{"compound": "Si in Ge(001) at −2% strain under Sb at Δμ = −0.05 eV", "method": "VASP (PBE)", "γ [J/m2]": 0.252, "critical Δμ for surface clearing [eV]": -0.616, "distance from a phase boundary [eV]": 0.57, "ΔE (segregation) [eV]": 0.0525}
{"compound": "P in Si(001) (Δμ_H = −0.38 eV)", "method": "VASP (PBE)", "γ [J/m2]": 0.645, "critical Δμ for surface clearing [eV]": -0.947, "distance from a phase boundary [eV]": 0.26}